C8H10N16O5 [C2/c] | r2SCAN+rVV10 shifted to the HSE06 gap | long-wavelength index of refraction 1.93 | high-frequency dielectric constant 3.73 | n at 589 nm 2.03 | static electronic birefringence 0.460 | double refraction for 589 nm light 0.554 | V_d 10
OsTe2 (osmium telluride) [Pnnm], temp. 300 K | r2SCAN | upper cut-off frequency enclosing 50% of the integrated spectral thermal conductivity κ(ω) 83 cm^-1 | upper cut-off frequency enclosing 90% of the integrated spectral thermal conductivity κ(ω) 143 cm^-1
Eu2BN2Br [R-3m] | HSE06 | calculated E_g 1.7 eV
Zn3Al9S16 (zinc aluminum sulfide) [R3m] | r2SCAN | Zn 3d contribution to N(E_F) in states per eV per Zn atom 0.002 | Al 3p contribution to N(E_F) in states per eV per Al atom 0.057 | S 3p contribution to N(E_F) in states per eV per S atom 0.034
Y-Ni-Au compound Y5Ni2Au2 [Cmce] | r2SCAN | hyperbolic bandwidth 0.00 eV | interband ε_2 averaged over 800–2500 nm 42
KTaO3/NaTaO3 interface, strained to K0.5Ag0.5TaO3 (001) | a dielectric-dependent hybrid + SOC (remark: this method failed a lab check: barrier for electrons) | conduction band offset (NaTaO3 relative to KTaO3) 0.368 eV
rhombohedral Al4C3(0001) with a tetragonal Tb2O2Te(101) overlayer | r2SCAN+rVV10 with HSE06 band edges (remark: 4f levels left out) | valence band offset (Tb2O2Te relative to Al4C3) 0.42 eV | conduction band offset (Tb2O2Te relative to Al4C3) 0.04 eV
ZnAt2 [P-3m1] | LDA | static dielectric constant 19
La-Ag-In compound LaAgIn2 [Cmcm], (001) surface, terminated by half a plane of In over In | r2SCAN | workfunction 4.2 eV
Y2MoCrC3 [Cm] | r2SCAN | Curie temperature T_C 213 K | molecular-field ordering temperature 302 K | Weiss constant θ 302 K | magnon energy bandwidth 263 meV
La-Pt-Bi compound La6Pt4Bi [Cmcm] | r2SCAN | average La Bader charge 1.44 e | average Pt Bader charge -1.74 e | average Bi Bader charge -1.66 e
a-Si-N-O (40 at.% N and 20 at.% O, balance Si), point defect C_Si, site-to-site average | HSE06 (remark: this method failed its lab check in oxides; a learned potential made the glass) | U_eff (q = -1) -0.82 eV
Ca2ZnSb2 (calcium zinc antimonide) [Cmc21] | r2SCAN | n (E ∥ a) 3.373 | refractive index n_b (E ∥ b) 3.324 | n (E ∥ c) 3.295
Nb-W compound Nb4W [I4/m], biaxially strained by +1.5% in the (001) plane | r2SCAN | lowest Γ-point phonon frequency excluding acoustic modes (imaginary reported as negative) 137.4 cm^-1
K2YBiTe4 (potassium yttrium bismuth telluride) [P2/m] | r2SCAN+rVV10 | elastic stiffness C11 62.5 GPa | elastic stiffness C12 16.1 GPa | elastic stiffness C13 20.2 GPa | elastic stiffness C22 61.0 GPa | elastic stiffness C23 19.7 GPa | elastic stiffness C33 45.4 GPa
Ti6ZnC4 (titanium zinc carbide) [Cmcm] | r2SCAN | V_zz at the Zn nucleus 1.74 ×10²¹ V/m² | η_Q(Zn) 0.98 | magnitude of C_Q(Zn) 5.14 MHz | highest Zn NQR frequency 1.37 MHz